DFT results

When the neutral copper vacancy (next to 2 Al, 4 Cu and 5 Pt) in Pt4Cu3Al3 (#1) (30-atom supercell, referenced to the pure elements) is calculated with SOGGA11 (remark: doubtful: it includes the strain energy of another functional's geometry), the E_form is 1.51 eV.
When the neutral oxygen vacancy in Sr5Nb4O15 (#165) (Wyckoff site 12g, x = 0.1, y = 0.33, z = 0.44, oxygen-rich environment) is calculated with r2SCAN, the E_form is 5.96 eV.
We ran r2SCAN+rVV10 on the neutral copper vacancy in CuAlCr4Te8 (#216) (Cu-rich conditions) and found that its E_form is 0.22 eV.
We ran r2SCAN on the neutral antimony vacancy in SrZnSbF (#129) (32-atom supercell, referenced to the pure elements) (remark: doubtful) and found that its E_form is 2.13 eV.